Calculated properties

orthorhombic CaPbO3 was studied in r2SCAN, where its avg. Bader charge (Ca) equals 1.61 e, its avg. Bader charge (Pb) equals 2.12 e and its avg. Bader charge (O) equals -1.24 e.
Within r2SCAN, V2AuC in R-3m is found to have a shortest V–C bond length of 2.00 Å and a shortest V–Au bond length of 2.82 Å.
Within PBEsol, CaS2 in I4/mcm is found to have an electron band mass of 0.55 m_0.
A V_S center in Ag2CdSiSe3S in Cm was studied in HSE06, where its (0/2+) CTL above the VBM equals 0.24 eV, its (0/2+) CTL below the CBM equals 1.27 eV, its (-/0) CTL above the VBM equals 1.34 eV and its (-/0) CTL below the CBM equals 0.17 eV.
Within rVV10, C8H20Cu2I2N4S4 in P-1 (at 1 GPa) (remark: doubtful) is found to have a hole effective mass (harmonic mean over directions) of 3.644 m_0.
Within r²SCAN+rVV10, Sc2S3 in R-3 is found to have a bulk modulus K of 81 GPa.
Within r2SCAN, MgHfPdZn in F-43m is found to have a modulus of rigidity of 45.6 GPa, a modulus of elasticity in tension of 121 GPa, a lateral contraction ratio ν of 0.33, a ρ_calc of 9.16 g/cc, a bulk modulus of 118 GPa and a universal anisotropy index A^U of 1.4.
Si2N2O in Cmc21 (sheared by +1.12% between the [001] and [100] axes) was studied in SCAN, where its theoretical direct band gap equals 5.565 eV.
Within r²SCAN+rVV10, BaSr2CaSb2O in I4mm is found to have an avg. on-site spring constant k of Ba of 62 N/m, an avg. on-site spring constant k of Sr of 93 N/m, an avg. on-site spring constant k of Ca of 53 N/m, an avg. on-site spring constant k of Sb of 70 N/m and an avg. on-site spring constant k of O of 93 N/m.
Within r²SCAN+rVV10, stannite-type Cu2CdGeTe4(0 0 1) (slab: large) is found to have an oxygen adsorption energy E_ads using this trial's XC functional of 1.109 eV, an energy of adsorption of OOH using the density functional chosen for this attempt of 4.17 eV and an E_ads(O) − E_ads(OOH) (functional of the try) of -3.06 eV.
non-crystalline HfO2-Al2O3-SrO (molar ratio 48.5:18.3:33.1) was studied in r²SCAN with HSE06's shift (remark: a learned potential made the glass), where its theoretical Tauc gap equals 5.507 eV and its n at 633 nm equals 1.861.
The (010) surface of Ag2Al in Cm (5.8 Å film) was studied in HISS, where its work function φ equals 4.24 eV.
Within r²SCAN+rVV10, K2NpPuTe4 in P2/m is found to have a conduction-band effective mass along a of 4.3 m_0 and an electron mass parallel to the b-axis of 4.5 m_0.
a HgCdTe2 (001) [P-4m2] [zincblende (100)]/BiOBr (001) [P4/nmm] junction was studied in r²SCAN+rVV10, where its work per unit area to separate the interface into two free surfaces equals 0.21 J m-2 and its minimum atom–atom distance between film and substrate equals 3.56 Å.
Within r²SCAN+U, Cs2LaPuO6 in Fm-3m is found to have a Vzz at the O nucleus of 5.38 ×10²¹ V/m², an asymmetry parameter of the electric field gradient at O of 0.00, an absolute value of eQV_zz/h at the oxygen nucleus of 3.33 MHz and a frequency of the uppermost O NQR line of 0.999 MHz.
Within r²SCAN+U, BaMn(BO3)2 in R-3 is found to have a √⟨u_c²⟩ of O at 298 K of 0.107 Å and a root-mean-square displacement of oxygen perpendicular to the c axis at 298 K of 0.079 Å.
Within r2SCAN, the a-Ca0.8La0.2O0.94N0.1/MoS2 monolayer interface (remark: a learned potential made the glass; this method failed its lab check) is found to have an insulator density of 3.583 g/cc and an optical permittivity of the dielectric of 4.073.
Within r2SCAN, V12RuSi3 in Pmmm is found to have an elastic constant C11 of 351 GPa, an elastic constant C12 of 142 GPa, an elastic constant C13 of 151 GPa, an elastic constant C22 of 365 GPa, an elastic constant C23 of 135 GPa and an elastic constant C33 of 360 GPa.
Within N12, SiSe2 in P6322 (remark: doubtful) is found to have a direction-averaged optical dielectric constant of 7.973 and a directionally averaged long-wavelength refractive index of 2.824.
Zr5NiSb3 in P63/mcm (double counting: fixed, bands: r2scan, kelvin: 600) was studied in r²SCAN+DMFT at 600 K with a fixed double counting, where its relative DMFT spectral weight of the magnetic ions at the poorer gap edge (taken as 0 for no gap or a gap set by a wide band) equals 0.00 %.
PdAs2O6 in P-31m (+0.5% biaxial strain in the (10-10) plane) was studied in AM05, where its theoretical energy band gap equals 0.00 eV.
Within r2SCAN, Cs2PoBr2Cl4 in I4/mmm is found to have an average volume per atom of 35.4 Å³/atom.
Within r2SCAN, ScCoB4 in Pbam is found to have a u_rms(B) along a at 298 K of 0.057 Å, a square root of the b-axis mean-square displacement of B at 298 K of 0.057 Å and a √⟨u_c²⟩ of B at 298 K of 0.067 Å.
CsSmS2 in P63/mmc was studied in r²SCAN+rVV10, where its energy separation ΔE to the next valence band equals 0.00 eV.